DFT results

compound & space group & method & remark & result \\
\hline
FeAl$_7$Si$_8$O$_{28}$ & P1, No. 1 & r2SCAN meta-GGA & - & cell volume V (Z = 1) 467.7 Å³ \\
SnTiO$_3$ & P2$_1$/m, No. 11 & r2SCAN+rVV10 & - & unit-cell volume (Z = 2) 140.4 Å³ \\
TiGe & Fm$\bar{3}$m, No. 225 & RPBE & - & conventional cell volume 146.6 Å³; number of formula units Z 4 \\
Ga$_2$Al$_3$As$_5$ & I$\bar{4}$m2, No. 119 & revPBE+D3(BJ) & - & volume of the conventional unit cell 447.4 Å³; number of formula units Z 2; volume per atom 22.37 Å³ \\
Mn & R-3m & CHGNet 0.3.0 (machine-learned potential) & - & unit cell volume (hexagonal axes) 96.09 Å³; number of atoms in the cell 9; volume per atom 10.68 Å³ \\
Rb$_3$TcO$_4$ & I$\bar{4}$2m, No. 121 & MACE-MPA-0 (machine-learned potential) & - & cell volume V (Z = 2) 356.3 Å³ \\
NbVS5 & Pnma & GGA-PBEsol & - & unit cell volume 844.6 Å³; number of formula units Z 4 \\
RnF2 & P63/mmc & HSE06+D3 & - & conventional cell volume 157.4 Å³; number of atoms in the cell 6 \\
Hf$_3$Au & Pm$\bar{3}$n, No. 223 & PET-OMAD-S (machine-learned potential) & - & conventional cell volume 158.1 Å³; number of formula units Z 2; volume per atom 19.76 Å³ \\
FeVO$_4$ & Cmmm, No. 65 & GGA-PBEsol & doubtful & unit-cell volume (12 atoms) 109.5 Å³; volume per atom 9.127 Å³ \\
Ca$_3$BAsO$_3$ & P6$_3$/mmc, No. 194 & SevenNet-l3i5 (machine-learned potential) & - & volume of the conventional unit cell (16 atoms) 279.9 Å³ \\
SrAlGeH & R$\bar{3}$m, No. 166 & r2SCAN+rVV10 & - & unit cell volume (hexagonal axes) 494.2 Å³; number of formula units Z 6 \\